First-principles data

film of Fm-3m PbS (100) on Ibam Na3AgO2 (110)
functional: r2SCAN+rVV10
work of separation per unit area: 0.838 J m-2
shortest distance across the interface: 2.21 Å
dipole potential step across the interface: 1.80 eV

film of Pnnm PtO2 (010) on R-3 CaPdF6 (12-32)
functional: r2SCAN+rVV10
work of separation per unit area: 0.80 J m-2
shortest distance across the interface: 1.94 Å
dipole potential step across the interface: 0.34 eV

film of R-3m Bi2GeTe4 (0001) on P-4m2 Ga2AsP (100) [zincblende (110)]
functional: r2SCAN+rVV10
work of separation per unit area: 0.31 J m-2
shortest distance across the interface: 2.99 Å

Fm-3m Al(111) on P42/mnm SnO2(101)
functional: r2SCAN+rVV10
remark: this method failed a lab check: work of separation
work of separation per unit area: 4.18 J m-2

film of P-3m1 Ta2C (0001) on P4/mmm FePd (100), fit 3
functional: r2SCAN+rVV10
work of separation per unit area: 4.47 J m-2
shortest distance across the interface: 2.54 Å
contact potential difference V_CPD: 1.12 eV

film of P-6m2 MoC (10-10) on Fd-3m ZrW2 (111)
functional: r2SCAN+rVV10
work of separation per unit area: 6.25 J m-2
shortest distance across the interface: 1.98 Å
contact potential difference V_CPD: 0.61 eV

Fm-3m SrS(100) on P42/mnm MgF2(100)
functional: r2SCAN+rVV10
work of separation per unit area: 0.369 J m-2
shortest distance across the interface: 2.50 Å
dipole potential step across the interface: -0.712 eV

film of P-6m2 InSe (0001) on R-3m Ba3Nb2O8 (0001)
functional: r2SCAN+rVV10
work of separation per unit area: 0.231 J m-2
shortest distance across the interface: 3.43 Å
dipole potential step across the interface: 0.481 eV

film of P4/mmm FePd (001) on Pnnm FeP2 (101)
functional: r2SCAN+rVV10
remark: this method failed a lab check: work of separation
work of separation per unit area: 4.17 J m-2

film of Pm-3n Mo3Si (100) on P6_3/mmc Hf (10-10)
functional: r2SCAN+rVV10
work of separation per unit area: 5.04 J m-2
shortest distance across the interface: 2.53 Å
contact potential difference V_CPD: 0.19 eV

film of P-3m1 Ta2C (0001) on P4/nmm BiOF (001)
functional: r2SCAN+rVV10
remark: this method failed a lab check: work of separation
work of separation per unit area: 1.43 J m-2

film of Pmmn Cu3Al (001) on I-42m Cu2HgGeS4 (110)
functional: r2SCAN+rVV10
remark: this method failed a lab check: work of separation
work of separation per unit area: 1.42 J m-2

film of R-3 CaPtF6 (01-12) on C2/m MnPS3 (001)
functional: r2SCAN+rVV10
work of separation per unit area: 0.188 J m-2
shortest distance across the interface: 2.82 Å
dipole potential step across the interface: 0.109 eV

film of C2/m Ga4GeO8 (001) on F-43m ScNiSb (110)
functional: r2SCAN+rVV10
work of separation per unit area: 2.32 J m-2
shortest distance across the interface: 1.94 Å
dipole potential step across the interface: 1.45 eV

film of F-43m YPtSb (100) on Fm-3m Xe (100)
functional: r2SCAN+rVV10
work of separation per unit area: 0.199 J m-2
shortest distance across the interface: 3.54 Å
dipole potential step across the interface: 0.666 eV

film of F-43m GaSb (110) on I-42d CuAlTe2 (110)
functional: r2SCAN+rVV10
work of separation per unit interface area: 1.13 J m-2
minimum film–substrate interatomic distance: 2.51 Å
potential energy step across the interfacial dipole layer: -0.05 eV